Simulation summary

- YTeBr (Pmmn, orthorhombic): r2SCAN+D4 net magnetic moment 0.00 μB/atom
- BaPb₂F₆ (P321, trigonal): PBE0 net magnetic moment 0.00 μB/atom
- cubic SrThO₃: HSE06 net magnetic moment 0.00 μB/atom
- alpha-WC: PBE net magnetic moment 0.00 μB/atom